Simulation summary

trigonal VYKBr6 (P-31c, No. 163) by r2SCAN with spin–orbit coupling => anisotropy constant K 0.0039 MJ/m³, magnetocrystalline anisotropy energy 0.0073 meV per magnetic atom, spin magnetization μ₀M 0.12 T
rhombohedral YI3 (R-3, No. 148), free holes by HSE06 with spin–orbit coupling => Seebeck coefficient α for a doping density of 1e+18/cm³ at 900 K 681 μV K⁻¹, Seebeck coefficient α for a doping density of 1e+19/cm³ at 900 K 483 μV K⁻¹, Seebeck coefficient α for a doping density of 1e+20/cm³ at 900 K 289 μV K⁻¹, Seebeck coefficient α for a doping density of 1e+21/cm³ at 900 K 113 μV K⁻¹